First-principles data

Compound	Symmetry	Case	Functional	Average DOS within approximately ±0.4 eV of the Fermi level [states/eV per atom]
Sc4Ir3Ag	R-3m	neutral Sc vacancy (next to 3 Ag, 5 Ir and 6 Sc), 32-atom cell	PBEsol	0.470
PdCuAl2	P4/mmm	neutral Cu-on-Pd antisite, 32-atom cell	AM05	0.208